{"formula": "Ba2CoSn", "sg": "R3m", "xc": "vdW-DF-cx", "remark": "doubtful", "unit cell volume (hexagonal axes) [Å³]": 427.7, "number of formula units Z": 3, "volume per atom [Å³]": 35.64}
{"formula": "LiHgP", "sg": "F-43m", "xc": "PET-OMAD-S (machine-learned potential)", "unit cell volume [Å³]": 222.3, "number of atoms in the cell": 12, "volume per atom [Å³]": 18.52}
{"formula": "FeCu12In3", "sg": "P4/mmm", "xc": "SevenNet-l3i5 (machine-learned potential)", "unit cell volume (Z = 1) [Å³]": 221.0}
{"formula": "CaOsO3", "sg": "I4/mcm", "xc": "PET-MAD-S 1.6 (machine-learned potential)", "unit cell volume [Å³]": 232.9, "number of atoms in the cell": 20}
{"formula": "SnC", "sg": "P63mc", "xc": "GGA-PBEsol", "unit cell volume (12 atoms) [Å³]": 191.2}
{"formula": "Cd2SnSe2Te", "sg": "P3m1", "xc": "PET-OMat-S (machine-learned potential)", "unit cell volume (Z = 1) [Å³]": 160.4}
{"formula": "Sc6Hf2Zr", "sg": "P-6m2", "xc": "r²SCAN", "unit cell volume (9 atoms) [Å³]": 217.6}
{"formula": "Ti6MoNi", "sg": "I4/mmm", "xc": "r²SCAN", "unit cell volume [Å³]": 253.8, "number of atoms in the cell": 16}
{"formula": "La6WO12", "sg": "R-3", "xc": "HSE", "unit cell volume (hexagonal axes) [Å³]": 906.4, "number of formula units Z": 3}
{"formula": "NdLaCo10", "sg": "Pmmm", "xc": "GGA-PBE", "unit cell volume (Z = 1) [Å³]": 172.7}
{"formula": "LiPrAs", "sg": "P4/nmm", "xc": "r²SCAN", "unit cell volume (6 atoms) [Å³]": 129.3}
{"formula": "Mg2Cd5S7", "sg": "R3m", "xc": "HSE", "unit cell volume (hexagonal axes, 42 atoms) [Å³]": 1037, "volume per atom [Å³]": 24.68}
{"formula": "β-Y2Si2O7", "xc": "r2SCAN+rVV10", "unit cell volume [Å³]": 284.6, "number of atoms in the cell": 22}
{"formula": "V2Si", "sg": "I4/mcm", "xc": "GGA-PBEsol", "unit cell volume (Z = 4) [Å³]": 154.9, "volume per atom [Å³]": 12.91}
{"formula": "Ra3AsI3", "sg": "Pmmm", "xc": "r²SCAN", "unit cell volume (7 atoms) [Å³]": 357.6, "volume per atom [Å³]": 51.09}
{"formula": "SnAsTe3", "sg": "R3m", "xc": "r²SCAN", "unit cell volume (hexagonal axes, Z = 3) [Å³]": 464.2}
{"formula": "V3Sb2", "sg": "R-3m", "xc": "PET-MAD-S 1.6 (machine-learned potential)", "unit cell volume (hexagonal axes, Z = 6) [Å³]": 533.1, "volume per atom [Å³]": 17.77}
{"formula": "Hf3SnO8", "sg": "P-4m2", "xc": "PET-OMAD-S (machine-learned potential)", "unit cell volume [Å³]": 132.6, "number of formula units Z": 1, "volume per atom [Å³]": 11.05}
{"formula": "AlGaS2F2", "sg": "Pm", "xc": "HSE06+D3", "unit cell volume [Å³]": 116.3, "number of formula units Z": 1}
{"formula": "YTc2Si2", "sg": "I4/mmm", "xc": "r2SCAN+rVV10", "unit cell volume (10 atoms) [Å³]": 169.4, "volume per atom [Å³]": 16.94}
{"formula": "Sr2AgO2I", "sg": "R-3m", "xc": "SevenNet-l3i5 (machine-learned potential)", "unit cell volume (hexagonal axes, 18 atoms) [Å³]": 457.8}
{"formula": "C2H7O8P2Yb", "sg": "P-1", "xc": "r2SCAN+rVV10", "unit cell volume [Å³]": 397.6, "number of atoms in the cell": 40, "volume per atom [Å³]": 9.940}
{"formula": "Ba2Sc2O5", "sg": "Pbam", "xc": "HSE", "unit cell volume (18 atoms) [Å³]": 281.2}
{"formula": "La7AgMn8O24", "sg": "Pm-3m", "xc": "r2SCAN+U", "unit cell volume (Z = 1) [Å³]": 467.2, "volume per atom [Å³]": 11.68}